Simulation summary

HSE12 predicts that D019 SnFe3 [No. 194] has a cell volume V (Z = 2) of 120.1 Å³ and a volume per atom of 15.01 Å³. PET-OMat-S (machine-learned potential) predicts that KMgSb [P4/nmm] has a cell volume V of 195.7 Å³ and a number of formula units Z of 2.